Calculations on rhombohedral FeO8Rh3Zn2 in R-3m (600 K) with r²SCAN+U yield a κ_L ∥ a (within one 100 nm grain) of 8.8 W/(m·K), a b-axis κ_ph within one 100 nm crystallite of 8.8 W/(m·K) and a lattice thermal conductivity along the c axis within a single 100 nm grain of 6.7 W/(m·K). Calculations on rhombohedral CoCuO3 in R-3 (300 K) with r²SCAN+U yield a κ_L ∥ a (within one 100 nm grain) of 17 W/(m·K), a b-axis κ_ph within one 100 nm crystallite of 17 W/(m·K) and a lattice thermal conductivity along the c axis within a single 100 nm grain of 18 W/(m·K). Calculations on hexagonal Mo3S4Te4W in P-6m2 (300 K) with r²SCAN+rVV10 (remark: metallic, and in good metals electrons carry most of the heat; the lattice part leaves out scattering by electrons, so may be too high) yield a κ_L ∥ a (within one 100 nm grain) of 22 W/(m·K), a b-axis κ_ph within one 100 nm crystallite of 22 W/(m·K) and a lattice thermal conductivity along the c axis within a single 100 nm grain of 0.27 W/(m·K). With r²SCAN+rVV10, we obtain for tetragonal Ga2Te3 in I41md (300 K) a κ_L ∥ a (within one 100 nm grain) of 0.98 W/(m·K), a b-axis κ_ph within one 100 nm crystallite of 0.98 W/(m·K) and a lattice thermal conductivity along the c axis within a single 100 nm grain of 0.68 W/(m·K). With r2SCAN, we obtain for DyAlO3 in Pnma (at 300 K) a κ_L ∥ a (within one 100 nm grain) of 5.5 W/(m·K), a b-axis κ_ph within one 100 nm crystallite of 6.8 W/(m·K) and a lattice thermal conductivity along the c axis within a single 100 nm grain of 6.3 W/(m·K). With r2SCAN, we obtain for orthorhombic perovskite O3SrTc in Pnma (300 K) a κ_L ∥ a (within one 100 nm grain) of 4.2 W/(m·K), a b-axis κ_ph within one 100 nm crystallite of 3.6 W/(m·K) and a lattice thermal conductivity along the c axis within a single 100 nm grain of 3.9 W/(m·K). With r²SCAN+rVV10, we obtain for rhombohedral FH6NaO6Te in R3 (300 K) a κ_L ∥ a (within one 100 nm grain) of 1.8 W/(m·K), a b-axis κ_ph within one 100 nm crystallite of 1.8 W/(m·K) and a lattice thermal conductivity along the c axis within a single 100 nm grain of 2.3 W/(m·K). Calculations on monoclinic AlCaH5 in P21/c (600 K) with r2SCAN yield a κ_L ∥ a (within one 100 nm grain) of 2.5 W/(m·K), a b-axis κ_ph within one 100 nm crystallite of 2.4 W/(m·K) and a lattice thermal conductivity along the c axis within a single 100 nm grain of 2.8 W/(m·K). Calculations on Li4WO5 in P-1 (at 300 K) with r2SCAN yield a κ_L ∥ a (within one 100 nm grain) of 2.3 W/(m·K), a b-axis κ_ph within one 100 nm crystallite of 1.7 W/(m·K) and a lattice thermal conductivity along the c axis within a single 100 nm grain of 2.0 W/(m·K). Calculations on orthorhombic AgBaSSe2Y in Cmcm (300 K) with r²SCAN+rVV10 yield a κ_L ∥ a (within one 100 nm grain) of 2.3 W/(m·K), a b-axis κ_ph within one 100 nm crystallite of 1.2 W/(m·K) and a lattice thermal conductivity along the c axis within a single 100 nm grain of 1.9 W/(m·K). Calculations on hexagonal AlI3O9 in P63 (600 K) with r2SCAN yield a κ_L ∥ a (within one 100 nm grain) of 1.2 W/(m·K), a b-axis κ_ph within one 100 nm crystallite of 1.2 W/(m·K) and a lattice thermal conductivity along the c axis within a single 100 nm grain of 1.1 W/(m·K). With r²SCAN+U, we obtain for monoclinic NiO6Sr2Te in P21/c (300 K) a κ_L ∥ a (within one 100 nm grain) of 2.1 W/(m·K), a b-axis κ_ph within one 100 nm crystallite of 2.1 W/(m·K) and a lattice thermal conductivity along the c axis within a single 100 nm grain of 1.9 W/(m·K). With r²SCAN+rVV10, we obtain for monoclinic ordered Sc2Te2.5S0.5 in C2/m (600 K) (remark: metallic, and in good metals electrons carry most of the heat; the lattice part leaves out scattering by electrons, so may be too high) a κ_L ∥ a (within one 100 nm grain) of 0.85 W/(m·K), a b-axis κ_ph within one 100 nm crystallite of 1.5 W/(m·K) and a lattice thermal conductivity along the c axis within a single 100 nm grain of 0.64 W/(m·K). With r2SCAN, we obtain for hexagonal BaO3Pt in P63mc (600 K) a κ_L ∥ a (within one 100 nm grain) of 1.0 W/(m·K), a b-axis κ_ph within one 100 nm crystallite of 1.0 W/(m·K) and a lattice thermal conductivity along the c axis within a single 100 nm grain of 11 W/(m·K). Calculations on rhombohedral BiScSe3 in R3m (300 K) with r²SCAN+rVV10 yield a κ_L ∥ a (within one 100 nm grain) of 2.9 W/(m·K), a b-axis κ_ph within one 100 nm crystallite of 2.9 W/(m·K) and a lattice thermal conductivity along the c axis within a single 100 nm grain of 0.47 W/(m·K). With r²SCAN+U, we obtain for ZnCoTi(PO4)3 in R3c (at 300 K) a κ_L ∥ a (within one 100 nm grain) of 1.7 W/(m·K), a b-axis κ_ph within one 100 nm crystallite of 1.7 W/(m·K) and a lattice thermal conductivity along the c axis within a single 100 nm grain of 1.5 W/(m·K).